Calculated properties

Crystal & Space group & Functional & Result \\
\hline
disilicon dinitride oxide (Si$_2$ON$_2$) & No. 36 & B3LYP & unit cell volume 241.2 Å³; number of formula units Z 4 \\
Ag2SnSSe2 & Cmc21 & SOGGA & cell volume (24 atoms) 606.4 Å³; volume per atom 25.27 Å³ \\